Cd2SSe (R3m, rhombohedral), +3% biaxial strain in the (0001) plane, other dimensions held by r²SCAN → computed smallest direct gap 1.045 eV
AlAs3O6 (Cmc2_1, orthorhombic) by G₀W₀@r²SCAN → computed band gap by G0W0 5.56 eV
LaSbS (P4/nmm), (101) surface by r²SCAN+rVV10 → surface energy 0.79 J/m2
silver aluminum telluride (101)/antimony telluride (0001) junction by r²SCAN+rVV10 → work of separation 0.218 J/m², shortest distance across 2.93 Å, interface dipole 0.218 eV
AgCuF5 (C2/m, monoclinic) by r²SCAN+U+rVV10 → volume 14.2 Å³/atom
MgCd4O5 (I4/m, tetragonal) by r²SCAN+SOC (remark: The undoped crystal's own electrons and holes change the coefficient by 10 μV/K or more up to 10¹⁹ per cm³ at 600 K and up to 10²⁰ at 900 K, and the second set's often at heavier doping and lower temperature too. Those values, of which some even have their sign reversed, hang on the gap, and on giving electrons and holes the same relaxation time. r2SCAN usually makes a gap too narrow. HSE06 gives these bands a gap of 1.33 eV) → undoped Seebeck coefficient (a, 600 K) -374 μV/K, undoped Seebeck coefficient (a, 900 K) -253 μV/K, undoped Seebeck coefficient (c, 600 K) -146 μV/K, undoped Seebeck coefficient (c, 900 K) -73 μV/K
CaSiO3-walstromite by r²SCAN → Frohlich coupling (hole) 8.2, Frohlich coupling (electron) 2.6
Ta2O5 (Pmmn, orthorhombic), mobile holes (h⁺) by HSE06+SOC → highest power factor over relaxation time (300 K) 11 ×10¹⁰ W/(m K² s), highest power factor over relaxation time (600 K) 30 ×10¹⁰ W/(m K² s), highest power factor over relaxation time (900 K) 45 ×10¹⁰ W/(m K² s)
Ti4CSb2P (P-3m1, trigonal) by r²SCAN → interband ε2 (0.5 eV) 48, interband ε2 (0.75 eV) 39, interband ε2 (1 eV) 38, interband ε2 (1.25 eV) 36, interband ε2 (1.5 eV) 28, interband ε2 (2 eV) 16
SrCa3Zn2 (P4mm, tetragonal) by r²SCAN → permittivity at 633 nm (ε1) -11, permittivity at 633 nm (ε2) 6.7
PdPtSn2 (P2_1/m, monoclinic) by r²SCAN → energy of formation -0.44 eV/atom
AuGePSe (R3m, rhombohedral) by HSE06 → energy of formation -0.02 eV/atom